IrAsP [P21/c, no. 14]
functional: r²SCAN
energy spacing of the two uppermost valence bands: 0.42 eV

Ca2VO3(AsO4) [Cm]
functional: r²SCAN
energy spacing of the two uppermost valence bands: 0.06 eV

C11H12N4 [C2/c, no. 15]
functional: r²SCAN+rVV10
energy spacing of the two uppermost valence bands: 0.04 eV

Li4NCl [R-3m]
functional: r²SCAN
energy spacing of the two uppermost valence bands: 0.00 eV

P2Se7 [P-1]
functional: r²SCAN+rVV10
energy spacing of the two uppermost valence bands: 0.10 eV

InPS4 [P-42c, no. 112]
functional: r²SCAN+rVV10
energy spacing of the two uppermost valence bands: 0.18 eV